* YNi$_{2}$Rh$_{3}$ (P6/mmm): DFT (r2SCAN) electrons per atom (filled shells, Y 4d) 2.0, band centre from the Fermi level (filled shells, Y 4d) -2.51 eV, electrons per atom (filled shells, Ni 3d) 8.8, band centre from the Fermi level (filled shells, Ni 3d) -1.78 eV, electrons per atom (filled shells, Rh 4d) 8.3, band centre from the Fermi level (filled shells, Rh 4d) -2.79 eV
* Ca$_{2}$Ir$_{2}$Si (C2/c), electron carriers: r2SCAN + spin-orbit coupling (remark: The undoped crystal's own electrons and holes change the coefficient by 10 μV/K or more up to 10²¹ per cm³ at 300 K, up to 10²¹ at 600 K and up to 10²¹ at 900 K, and the second set's often at heavier doping and lower temperature too. Those values hang on the overlap, and on giving electrons and holes the same relaxation time. HSE06 gives these bands no gap) highest power factor over relaxation time (300 K) 0.88 ×10¹⁰ W/(m K² s), highest power factor over relaxation time (600 K) 2.7 ×10¹⁰ W/(m K² s), highest power factor over relaxation time (900 K) 3.8 ×10¹⁰ W/(m K² s)
* ScPd2Sn2 (Pmmn), (001) surface, ending in half a plane of Sn over Pd: DFT (r2SCAN) surface energy 1.09 J/m2
* amorphous Co49Fe24Zr15Si12: DFT (r2SCAN) (remark: a learned potential made the glass; this method failed its lab check) vibrational thermal conductivity at 300 K 0.77 W/(m K)
* Pd$_{3}$Bi$_{2}$S$_{2}$ (C2/m): DFT (r2SCAN) interband ε2 (3 eV) 13, interband ε2 (5 eV) 5.8
* V$_{5}$AlC$_{2}$ (Immm): phonons alone in r2SCAN, at 300 K mean free path of electrons at 300 K in r2SCAN, with any correction for spin-orbit coupling 5.0 nm, phonon-limited resistivity at 300 K 34.11 μΩ cm
* NbIrAl$_{2}$ (P4/mmm): DFT (r2SCAN) electrons per atom (filled shells, Nb 4d) 4.4, band centre from the Fermi level (filled shells, Nb 4d) -2.28 eV, electrons per atom (filled shells, Ir 5d) 8.2, band centre from the Fermi level (filled shells, Ir 5d) -3.84 eV, electrons per atom (filled shells, Al 3p) 2.1, band centre from the Fermi level (filled shells, Al 3p) -4.36 eV
* La$_{2}$Rh$_{4}$AlGe$_{3}$ (P$\bar{4}$m2): DFT (r2SCAN) states at the Fermi level per eV per atom of its element (La 5d) 1.00, states at the Fermi level per eV per atom of its element (La 4f) 0.12, states at the Fermi level per eV per atom of its element (Rh 4d) 0.60, states at the Fermi level per eV per atom of its element (Al 3p) 0.65, states at the Fermi level per eV per atom of its element (Ge 4s) 0.053, states at the Fermi level per eV per atom of its element (Ge 4p) 0.55
* Hf2Pd3Cu4 (C2/m): DFT (r2SCAN) colour CIELAB (L*) 75, colour CIELAB (a*) 0.00, colour CIELAB (b*) -2, colour CIELAB (C*) 2
* La3Ni4Al2 (C2/m): DFT (r2SCAN) elastic constant (C44) 35.5 GPa, elastic constant (C55) 25.1 GPa, elastic constant (C66) 12.3 GPa, elastic constant (C15) -9.6 GPa, elastic constant (C25) -10.0 GPa, elastic constant (C35) 13.6 GPa
* AgV$_{2}$(P$_{2}$O$_{7}$)$_{2}$ (P$\bar{1}$): r2SCAN+U shifted to the HSE06 gap refractive index at 589 nm (at 38° from c) 0.80, refractive index at 589 nm (at 34° from b) 1.73, refractive index at 589 nm (at 37° from a) 1.83
* Ba$_{3}$Sr$_{3}$Zn$_{2}$CdGa$_{3}$ (Imm2): AM05 (remark: doubtful: it includes the strain energy of another functional's geometry) formation energy -0.27 eV/atom
* Sr$_{2}$IrBiN (P4/mmm): r2SCAN+rVV10 plasma frequency 4.95 eV, rms Fermi velocity 7.24 ×10⁵ m/s, resistivity times mean free path 16.1 ×10⁻¹⁶ Ω m², lowest plasma frequency 2.29 eV, highest plasma frequency 7.94 eV, resistivity times mean free path along best axis 6.88 ×10⁻¹⁶ Ω m²
* C$_{5}$H$_{6}$N$_{2}$O$_{5}$ (P$\bar{1}$), at 2 GPa: HSE06+D3 longest distance from C to its first shell of neighbours 1.492 Å, change in volume -9.278 %
* KVOBr$_{4}$ (C2): r2SCAN+rVV10 mean Bader basin volume (K) 20.4 Å³, mean Bader basin volume (V) 8.3 Å³, mean Bader basin volume (O) 14.7 Å³, mean Bader basin volume (Br) 34.4 Å³
* Tl3AgMg2F9 (C2/m): DFT (r2SCAN) net magnetic moment 0.00 μB/atom
* NiCr$_{2}$S$_{4}$ (C2/m): DFT (r2SCAN) isochoric specific heat at 298 K 0.530 J/(g K)
* β-Rb$_{2}$CO$_{3}$ (Pnma): DFT (r2SCAN) electrons per atom (filled shells, Rb 4p) 6.0, band centre from the valence band top (filled shells, Rb 4p) -9.83 eV, electrons per atom (filled shells, C 2p) 1.4, band centre from the valence band top (filled shells, C 2p) -5.64 eV, electrons per atom (filled shells, O 2p) 4.9, band centre from the valence band top (filled shells, O 2p) -2.82 eV
* Pb$_{3}$Mg$_{2}$GeV$_{2}$O$_{12}$ (I4$_{1}$/acd): r2SCAN+U volume 13.2 Å³/atom
* Na$_{3}$ReO$_{5}$ (P3$_{1}$21): DFT (r2SCAN) largest longitudinal e 0.37 C/m², largest longitudinal d 7.5 pC/N, largest shear d 15.4 pC/N, size of hydrostatic d 0.0 pC/N, largest longitudinal g 88.0 mV m/N, largest thickness coupling k2 1.9 %
* Sr$_{5}$LaMg$_{6}$ (Immm): DFT (r2SCAN) resistivity times mean free path along worst axis 27.4 ×10⁻¹⁶ Ω m²
* Pd$_{4}$Cu$_{3}$Al$_{2}$ (P$\bar{3}$m1), (01$\bar{1}$1) surface plane: DFT (r2SCAN) surface energy 1.75 J/m2
* V$_{6}$Cr$_{5}$Co (Immm): DFT (r2SCAN) net magnetic moment 0.17 μB/atom
* Fe1 Mg1 Si2 Te2 (C2/m, No. 12): DFT (r2SCAN) calculated band gap 0.00 eV
* BaFI (P$\bar{6}$m2): PBEsol+D3(BJ) calculated smallest direct gap 3.887 eV
* TiVGeN (P$\bar{3}$m1): DFT (r2SCAN) states at the Fermi level 0.60 per eV per atom
* SrO$_{2}$ (Immm): hybrid DFT (HSE06) calculated smallest direct gap 4.387 eV
* BaSr$_{3}$Ag$_{2}$ (C2/m): DFT (r2SCAN) volume 42.4 Å³/atom
* Zn$_{2}$SiO$_{4}$-II, (1 1 0) surface plane: r2SCAN+rVV10 surface ionization energy 7.74 eV
* Sc$_{3}$PdC (I4/mcm): HISS calculated band gap 0.00 eV
* Ag$_{6}$AlF$_{12}$ (R$\bar{3}$): DFT (r2SCAN) nearest neighbours (Al–F) 1.82 Å, nearest neighbours (Ag–F) 2.17 Å
* ZnSbAsO$_{6}$ (P$\bar{3}$1c): hybrid DFT (HSE06) calculated least direct gap 3.96 eV, calculated band gap with spin-orbit coupling 3.83 eV, calculated least direct gap with spin-orbit coupling 3.96 eV